cubic Ba2SrNa (space group F-43m, no. 216) | r2SCAN meta-GGA | volume of the unit cell (16 atoms) 899.2 Å³
Dy5Zn3 (space group P4/mmm) | r2SCAN meta-GGA | volume of the unit cell 198.0 Å³ | number of atoms in the cell 8
tetragonal NaBiS2 (space group P4/mmm, no. 123) | r2SCAN meta-GGA | volume of the unit cell 91.14 Å³ | number of atoms in the cell 4
rhombohedral Mg2Cd3SSe4 (space group R3m, no. 160) | PET-MAD-S 1.6 (machine-learned potential) | volume of the unit cell (hexagonal axes) 811.3 Å³ | number of formula units Z 3
orthorhombic LiAgGeO2 (space group Iba2, no. 45) | r2SCAN meta-GGA | volume of the unit cell (40 atoms) 538.8 Å³
tetragonal Au3InBi2 (space group I4/mmm, no. 139) | OFR2 | volume of the unit cell 289.6 Å³ | number of atoms in the cell 12
orthorhombic Hf2V2CN3 (space group Cmmm, no. 65) | PET-OMat-S (machine-learned potential) | volume of the unit cell (16 atoms) 170.3 Å³ | volume per atom 10.65 Å³
MgLa2Y (space group P4mm) | GGA-PBEsol | volume of the unit cell 122.6 Å³ | number of formula units Z 1
triclinic LiCa7Zr8(BO3)16 (space group P1, no. 1) | PBE0 | volume of the unit cell 912.0 Å³ | number of atoms in the cell 80
monoclinic CrF4 (space group P21/c, no. 14) | rVV10 | volume of the unit cell 119.7 Å³ | number of formula units Z 2
monoclinic K3NaN4F2 (space group Cm, no. 8) | GGA-PBEsol | volume of the unit cell 333.0 Å³ | number of atoms in the cell 20
tetragonal CuIn3P2Te2 (space group P-4m2, no. 115) | r2SCAN+rVV10 | volume of the unit cell 220.5 Å³ | number of formula units Z 1 | volume per atom 27.56 Å³